| Formula | Symmetry | System | Method | Remark | Result | measured |
|---|---|---|---|---|---|---|
| CeY2I6 | C2/m | - | r2SCAN+rVV10 | - | computed band gap 0.3 eV | - |
| C substituting for As at the Pd(001)/GaAs(001) interface | - | 1.56 x 10^14 cm^-2 | DFT-r2SCAN | an idealized interface; this method failed its lab check on Si and Ge | relative energy (As site in bulk-like GaAs vs. main interface site) 0.73 eV; energy on the As site in the eighth atomic layer of GaAs relative to the main interface site 0.62 eV; energy on the As site in the fourth atomic layer of GaAs relative to the main interface site 0.34 eV; energy at the As site in the second atomic layer of GaAs relative to the main interface site 0.00 eV | - |
| calcite-type InBO3 | R-3c | interstitial In, in the growth that favours it most | r2SCAN with HSE06 band edges | further charges may be stable | defect formation energy with E_F halfway between the VBM and CBM 3.36 eV | - |
| Ni₂B | I4/mcm, No. 140 | - | revPBE | - | E_f -0.3 eV per atom | formation enthalpy -63.8 kJ/mol, or -0.22 eV/atom (tetragonal, 298 K) |
| Hg3MoO6 | P-1 | - | DFT-HSE06 | - | computed E_g (direct) 2.80 eV | - |
| LiZnCrF₆ | P3̄1c, No. 163 | - | r2SCAN+U | - | N_V (300 K) 2.6e+21 cm^-3; separation of the two highest valence bands in the VBM spin channel 0.00 eV; energy distance to the opposite-spin VBM 1.55 eV | - |
| Pb5Ti5O14 | P1 | Cl on O's site, site 1a at 0.42 0.78 0.89 | r2SCAN with HSE06 band edges | further charges may be stable | emission linewidth at 300 K for hole capture by the 0 charge state 0.40 eV | - |
| Cs₂U₃OsO₁₂ | R3̄m, No. 166 | - | DFT-r2SCAN | - | number of electrons in occupied 5p states per Cs atom 5.9; occupied Cs 5p band center relative to the Fermi level -8.48 eV; number of electrons in occupied 6d states per U atom 1.6; occupied U 6d band center relative to the Fermi level -4.91 eV; number of electrons in occupied 5f states per U atom 2.5; occupied U 5f band center relative to the Fermi level -3.21 eV | - |
| NbVTe₄ | P3̄m1, No. 164 | 4/4 superlattice | PBEsol+DMFT | - | largest long-lived d-shell local moment in the paramagnetic state 1.086 μ_B; largest instantaneous d-shell magnetic moment 2.172 μ_B; quasiparticle mass renormalisation 1.690 | - |
| Ag₂Cr₂O₇ | P1̄, No. 2 | Pb substituting for Ag (5-fold site), 1 of 8 replaced | r2SCAN+rVV10 | - | total spin moment m_s of the cell 1 μ_B; maximum local spin moment 0.718 μ_B | - |
| Sc6GaAl | P4/mmm | - | DFT-r2SCAN | - | Sc 3d partial density of states at the Fermi level per eV per Sc atom 0.77; Ga 4s partial density of states at the Fermi level per eV per Ga atom 0.003; Ga 4p partial density of states at the Fermi level per eV per Ga atom 0.16; Al 3p partial density of states at the Fermi level per eV per Al atom 0.17 | - |
| SnSi₃CGe₃ | Pmm2, No. 25 | - | DFT (LDA) | - | lowest ω_opt(Γ) (< 0 if imaginary) 94.93 cm-1 | - |
| SrCu₂O₂ | I4₁/amd, No. 141 | Cu 2p core level, reference: copper, in space group 225 | DFT-r2SCAN | - | core-level-to-VBM binding energy difference 932.53 eV; core-level shift -0.17 eV; initial-state term of the binding energy shift ΔE_B -1.21 eV; final-state contribution to the core-level shift 1.04 eV | - |
| SrV2MoO8 | C2/m | -2.25% biaxial strain in the (010) plane | mTASK | - | magnetic moment per atom 0.2 Bohr magnetons per atom | - |
| GaHf₅N₈ | F4̄3m, No. 216 | - | DFT-PBEsol | - | bulk modulus 211 GPa | - |
| CaY₂S₃ | Immm, No. 71 | - | DFT-r2SCAN | - | E_f -2.3 eV per atom | - |